DFT results

| compound | space group | theory | result |
|---|---|---|---|
| Rb2SF6 | C2/m | r²SCAN | conventional cell volume (36 atoms) 678.6 Å³ |
| Pd₃Co₅ | No. 160 | EAM (force field) | conventional cell volume (hexagonal axes, Z = 3) 305.8 Å³ |
| AlGa₃In₃As₇ | No. 160 | GGA-PBEsol | conventional cell volume (hexagonal axes, Z = 3) 1051 Å³ |
| TiHg₄GeSe₈ | No. 5 | SevenNet-0 (machine-learned potential) | conventional cell volume 808.6 Å³; number of formula units Z 2 |
| GaInZn₃N₄ | No. 1 | r²SCAN | conventional cell volume (Z = 3) 357.8 Å³ |
| Hf2InN | P63/mmc | optB88-vdW | conventional cell volume (Z = 2) 135.4 Å³ |
| Pt₂W | No. 194 | r²SCAN | conventional cell volume (6 atoms) 92.76 Å³ |
| Al₅Zn₄Zr₃ | No. 47 | r²SCAN | conventional cell volume 199.8 Å³; number of formula units Z 1 |
| InAu₃ | No. 221 | LDA | conventional cell volume 70.12 Å³; number of atoms in the cell 4 |
| HgCdTe2 | I-42d | r²SCAN+rVV10 | conventional cell volume (16 atoms) 554.6 Å³ |
| GaY₃N | No. 221 | GGA-PBEsol | conventional cell volume 103.3 Å³; number of atoms in the cell 5 |
| Sn₄InPt₃La₂ | No. 115 | r²SCAN | conventional cell volume 235.4 Å³; number of atoms in the cell 10 |